Computed values

Task: estimate the DFT (r2SCAN) result for Ba3SrSc2Ta2O12 (space group Pn-3m).
Answer: total (electronic + ionic) dielectric constant 47.8

Task: estimate the DFT (PBEsol) result for Ge4RuP4 (space group P1) (remark: doubtful).
Answer: total (electronic + ionic) dielectric constant 21.6

Q: What does DFT (PBEsol) give for silver tetrachlorogallate (space group I-4)?
A: The total (electronic + ionic) dielectric constant is 5.3.

Task: estimate the DFT (r2SCAN) result for Ca2BN2Cl (space group Pnma).
Answer: total (electronic + ionic) dielectric constant 8.3

Task: estimate the r2SCAN+U and HSE06 result for FeVO4·H2O (space group P-1).
Answer: total (electronic + ionic) dielectric constant 11.9

Task: estimate the GAM result for Rb4SSe (space group P4/mmm) (+0.5% (001) biaxial strain).
Answer: total (electronic + ionic) dielectric constant 6.4

Q: What does DFT (r2SCAN) give for Bi2GeO5 (space group C2/c)?
A: The total (electronic + ionic) dielectric constant is 40.1.

Task: estimate the DFT (PBEsol) result for RbAgC2 (space group P42/mmc).
Answer: total (electronic + ionic) dielectric constant 6.6

Q: What does r2SCAN+U+rVV10 and HSE06 give for C12H18Mn3N4O18 (space group P-1)?
A: The total (electronic + ionic) dielectric constant is 5.5.

Q: What does r2SCAN and r2SCAN+rVV10 give for BaLa2S4 (space group I-42d)?
A: The total (electronic + ionic) dielectric constant is 19.8.

Task: estimate the AM05 result for pyrite-type SiO2 (space group Pa-3) (at 1.5 GPa).
Answer: total (electronic + ionic) dielectric constant 14.4
Experiment gives SiO2 (amorphous, quartz glass) at ambient pressure a static permittivity of 3.8.

Task: estimate the DFT (r2SCAN) result for BaSi6N8 (space group Imm2).
Answer: total (electronic + ionic) dielectric constant 10.7

Q: What does DFT (r2SCAN) give for YTa(PO4)2(SO4) (space group Cc)?
A: The total (electronic + ionic) dielectric constant is 8.7.

Task: estimate the DFT (PBEsol) result for Ca2Zn2SeS3 (space group C2).
Answer: total (electronic + ionic) dielectric constant 15.6

Task: estimate the r2SCAN and r2SCAN+rVV10 result for Cu2InGaTe4 (space group I-4).
Answer: total (electronic + ionic) dielectric constant 13.6

Task: estimate the DFT (r2SCAN) result for Ba2MgF6 (space group I4/mmm) (+1.5% biaxial strain in the (001) plane).
Answer: total (electronic + ionic) dielectric constant 13.9

Task: estimate the DFT (PBEsol) result for Na2AgCl3 (space group I4/mmm).
Answer: total (electronic + ionic) dielectric constant 8.5

Q: What does r2SCAN+U, with HSE06's ε∞ give for LaMo2O6 (space group P2_1)?
A: The total (electronic + ionic) dielectric constant is 24.2.

Task: estimate the HSEsol result for scandium(III) sulfide (space group Cmc2_1).
Answer: total (electronic + ionic) dielectric constant 17.1

Q: What does DFT (r2SCAN) give for CsBe4P3 (space group P4/mmm) (-1% [100] uniaxial strain) (remark: doubtful)?
A: The total (electronic + ionic) dielectric constant is 14.6.

Task: estimate the DFT (PBEsol) result for Na2ThP2 (space group P-3m1).
Answer: total (electronic + ionic) dielectric constant 21.6

Q: What does r2SCAN+D3(BJ) give for Ba2LaTaO6 (space group R-3)?
A: The total (electronic + ionic) dielectric constant is 41.9.
Experimentally, Ba2LaTaO6 (phase not stated) has a static permittivity of 37.1 (ceramic, microwave frequency).

Task: estimate the r2SCAN+U and HSE06 result for MnO(SeO4) (space group C2/c).
Answer: total (electronic + ionic) dielectric constant 16.4

Task: estimate the DFT (r2SCAN) result for InAl2N3 (space group Cmc21).
Answer: total (electronic + ionic) dielectric constant 9.7